Calculated properties

compound & theory & result \\
\hline
diamond C(111):F surface (ε = +1%) & r2SCAN & E_vac − E_VBM 7.99 eV; Eea 3.68 eV \\
Ge(111)–CH3 (ε = +0.5%) & r2SCAN & E_vac − E_VBM 3.55 eV \\